First-principles data

Within r²SCAN, MgOs4Ta3 in I4/mmm is found to have a volume of 15.6 Å³ per atom.
Within r2SCAN with spin–orbit coupling, holes in MoSeS in P-6m2 (remark: The undoped crystal's own electrons and holes change the coefficient by 10 μV/K or more up to 10¹⁸ per cm³ at 600 K and up to 10¹⁹ at 900 K, and the second set's often at heavier doping and lower temperature too. Those values hang on the gap, and on giving electrons and holes the same relaxation time. r2SCAN usually makes a gap too narrow. HSE06 gives these bands a gap of 0.97 eV) is found to have a Seebeck coefficient (1e+19 cm⁻³ doping, 900 K) of 357 μV/K, a Seebeck coefficient (1e+20 cm⁻³ doping, 900 K) of 281 μV/K and a Seebeck coefficient (1e+21 cm⁻³ doping, 900 K) of 124 μV/K.
CaCu4Sr in Immm was studied in r²SCAN, where its bare Drude plasma energy equals 5.32 eV, its unscreened plasma energy (minimum over polarisation directions) equals 4.38 eV, its lowest plasmon energy ħω_pl equals 7.29 eV, its Q_LSP (−ε′/ε″) at 633 nm equals 0.59, its solar-weighted absorptance of an optically thick sample equals 36 % and its luminous transmittance of a 10 nm thick film equals 38 %.
Electrons in SrCaMgAsP in Cmc21 was studied in HSE06 with spin–orbit coupling, where its Seebeck coefficient (1e+18 cm⁻³ doping, 600 K) equals -486 μV/K, its Seebeck coefficient (1e+19 cm⁻³ doping, 600 K) equals -291 μV/K, its Seebeck coefficient (1e+20 cm⁻³ doping, 600 K) equals -121 μV/K and its Seebeck coefficient (1e+21 cm⁻³ doping, 600 K) equals -53 μV/K.